First-principles data

Hf2S3Se [P3m1] by PET-OMat-S+D3(BJ) (machine-learned potential) -> conventional cell volume (6 atoms) 133.2 Å³
Cd2TeS [Cm] by PET-OMAD-S (machine-learned potential) -> unit cell volume 467.0 Å³, number of atoms in the cell 16
trigonal TiMoN₂ [P-3m1] by PET-OMAD-S (machine-learned potential) -> unit cell volume (4 atoms) 38.46 Å³, volume per atom 9.616 Å³
hexagonal ScW₇S₁₆ [P-6m2] by HSE06+D3 -> volume of the conventional unit cell (Z = 1) 413.0 Å³
monoclinic Sc₂Au₂Cd₃ [C2/m] by r²SCAN -> unit-cell volume (14 atoms) 288.7 Å³
trigonal palladium(IV) oxide [P-3m1] by r2SCAN+U -> unit cell volume (3 atoms) 35.40 Å³
monoclinic GaAl₂N₃ [Cc] by r²SCAN -> cell volume (24 atoms) 257.5 Å³, volume per atom 10.73 Å³
rhombohedral ordered Ge₀.₂₅Si₀.₇₅ [R3m] by GFN1-xTB (tight binding) -> cell volume (hexagonal axes, 12 atoms) 270.3 Å³
tetragonal Sc₂In₂AlN₅ [I4mm] by GGA-PBE -> volume of the unit cell 232.4 Å³, number of formula units Z 2
tetragonal CoPtCu [I4mm] by GGA-PBE -> cell volume V (Z = 2) 78.24 Å³
tetragonal PbGaI₅ [P4/n] by r²SCAN -> volume of the conventional unit cell 627.3 Å³, number of atoms in the cell 14
monoclinic ScHO₂ [P2₁/m] by MACE-MPA-0+D3(BJ) (machine-learned potential) -> conventional cell volume 72.68 Å³, number of formula units Z 2, volume per atom 9.085 Å³
L12 MnPt3 [Pm-3m] by rev-vdW-DF2 -> conventional cell volume 59.47 Å³, number of formula units Z 1, volume per atom 14.87 Å³
rhombohedral CaMgBiCl [R-3m] by HSE06+D3 -> unit-cell volume (hexagonal axes) 667.9 Å³, number of atoms in the cell 24, volume per atom 27.83 Å³
cubic Ti₆PdPt [Pm-3] by PET-OMat-S (machine-learned potential) -> cell volume (8 atoms) 128.7 Å³
Mg8Si7PoF48 [P-1] by r²SCAN -> unit cell volume (64 atoms) 737.3 Å³
orthorhombic Ce₄Se₃O₄ [Amm2] by GGA-PBEsol -> volume of the conventional unit cell (22 atoms) 403.3 Å³, volume per atom 18.33 Å³
triclinic Cu₄Cd₂SiGeSe₄Te₄ [P1] by PET-MAD-S 1.6 (machine-learned potential) -> unit cell volume 407.1 Å³, number of formula units Z 1
triclinic Cu₄Hg₂Si₂S₄TeSe₃ [P1] by PET-OMat-S (machine-learned potential) -> unit-cell volume 351.4 Å³, number of atoms in the cell 16
hexagonal LaAg₂ [P6/mmm] by r²SCAN -> conventional cell volume 74.41 Å³, number of formula units Z 1, volume per atom 24.80 Å³
Sc3FeB7 [Cmcm] by r²SCAN -> cell volume V 426.8 Å³, number of formula units Z 4, volume per atom 9.700 Å³
phenacite-type trigermanium tetranitride by LDA -> cell volume V (Z = 2) 166.5 Å³
purple plague (AuAl2) [Fm-3m] by MS2 -> cell volume (12 atoms) 217.6 Å³, volume per atom 18.14 Å³
orthorhombic ScZrVMn [Pmmm] by GGA-PBE (remark: not the ground state) -> cell volume (4 atoms) 72.15 Å³